Simulation summary

crystal; space group; case; functional; remark; result
Bi2CaO4; R-3m, rhombohedral; nanosheet, 1 monolayer; HSE06; -; surface electron affinity 1.13 eV
TcBr4; P2/c; -; r2SCAN+rVV10; -; energy of formation -0.57 eV/atom
Ni7Pd2Fe2Mn; Pmm2, orthorhombic; -; rMS-RPBEl; doubtful: it includes the strain energy of another functional's geometry; energy of formation -0.14 eV/atom
Cd(HSO4)2; P21/c; -; r2SCAN+rVV10; -; energy of formation -1.40 eV/atom
Li2AlO4B; P2_1/c, monoclinic; hole-type charge carriers; HSE06 with spin–orbit coupling; The holes are so heavy that they may hop rather than move in bands, which the calculation assumes; "Seebeck coefficient at 600 K (doping 1e+18 per cm³) 820 μV/K; Seebeck coefficient at 600 K (doping 1e+19 per cm³) 622 μV/K; Seebeck coefficient at 600 K (doping 1e+20 per cm³) 423 μV/K; Seebeck coefficient at 600 K (doping 1e+21 per cm³) 222 μV/K"
Al2CaO4; P2_1/m, monoclinic; -; r²SCAN; -; "shear modulus 100 GPa; Young's modulus 251 GPa"
HfRaO3; Pm-3m, cubic; -; r²SCAN; -; bulk modulus 168 GPa
Pt3ZrSc2; Cmmm, orthorhombic; -; r²SCAN; -; "wavelength (dip in reflectance) 440 nm; reflectance (dip in reflectance) 16 %"